Simulation summary

tetragonal AgAlSe2 (101) on a cubic PbSe (100) substrate by r2SCAN+rVV10 with HSE06 band edges -> valence offset (film less substrate) -0.51 eV
CsMoF4 (#14) by r2SCAN+U -> distance to the next valence band of its spin 0.00 eV